HISS gives Nd3PbN in Pm-3m (remark: doubtful: the cells may be in different spin or electronic states, so their differences needn't come from the stated change) a volume of the unit cell (Z = 1) of 136.9 Å³.

MACE-MPA-0 (machine-learned potential) predicts that MgPb₂SnS₄ in P2/m has a volume of the unit cell (8 atoms) of 194.6 Å³ and a volume per atom of 24.33 Å³.

DFT-r2SCAN gives NdScSb in I4/mmm a volume of the unit cell (12 atoms) of 330.7 Å³ and a volume per atom of 27.56 Å³.

PBEsol+D3(BJ) gives CO₂ (carbon dioxide) in Fd3̄m a volume of the unit cell of 250.9 Å³ and a number of atoms in the cell of 24.

DFT-r2SCAN gives Rh4SbTe3 in P1 a volume of the unit cell (Z = 1) of 162.2 Å³.

DFT-HSE06 predicts that rock-salt SnSb in Fm-3m has a volume of the unit cell of 228.5 Å³, a number of atoms in the cell of 8 and a volume per atom of 28.56 Å³.

rVV10 gives InSb3S6 in Cmc21 a volume of the unit cell (40 atoms) of 1067 Å³.

rVV10 gives GeSnS₂Se₂ in Pm a volume of the unit cell of 142.1 Å³ and a number of atoms in the cell of 6.

DFT-PBEsol gives CdZnGeO₄ in Imma a volume of the unit cell of 320.8 Å³ and a number of atoms in the cell of 28.

r²SCANh gives NbI₅ (niobium pentaiodide) in P1̄ a volume of the unit cell of 502.7 Å³ and a number of formula units Z of 2.

DFT-r2SCAN predicts that LiHfIrAu in F4̄3m has a volume of the unit cell of 259.4 Å³ and a number of atoms in the cell of 16.

rev-vdW-DF2 predicts that Na₂Ti₃O₇ (sodium trititanate) in P2₁/m has a volume of the unit cell of 291.8 Å³ and a number of formula units Z of 2.

revPBE gives BaSnF6 in R-3 (remark: doubtful: it relaxed to a cell whose proportions differ from the given one's by over 8%) a volume of the unit cell (hexagonal axes) of 479.9 Å³ and a number of formula units Z of 3.

DFT-r2SCAN gives Ti₄V₂Co₅Ir in Cm a volume of the unit cell of 317.8 Å³, a number of formula units Z of 2 and a volume per atom of 13.24 Å³.

DFT-PBE gives ScAl₂N₃ in P3m1 a volume of the unit cell (Z = 1) of 71.71 Å³ and a volume per atom of 11.95 Å³.

PET-OMat-S (machine-learned potential) gives SrEu₄Ag₅ in P4/mmm a volume of the unit cell (10 atoms) of 286.8 Å³.